Task: estimate the HSE06 result for BaZr4(AsO4)6 [R-3, No. 148].
Answer: computed direct band gap 6.49 eV and computed band-gap energy (incl. SOC) 6.46 eV

Task: estimate the r²SCAN+U+rVV10 result for VSiF7 [P-1, No. 2].
Answer: computed direct band gap 1.69 eV